Computed values

With r²SCAN, we obtain for GaPr$_{2}$ [Pnma] a ratio of the second-greatest to the greatest of the three principal plasma energies of 0.82, a share of sunlight that a flat surface absorbs of 41 %, a plasmonic quality −ε1/ε2 at 1064 nm of 0.00, a reflectance at 1064 nm of 63 % and a contrast of the reflectance between polarisations at 1064 nm of 8 points.